With r2SCAN, we obtain for BaAgP3O9 (space group P2_12_12_1) (remark: signs depend on the cell's orientation) a piezoelectric stress coefficient (e14) of -0.07 C/m², a piezoelectric stress coefficient (e25) of 0.02 C/m² and a piezoelectric stress coefficient (e36) of 0.10 C/m².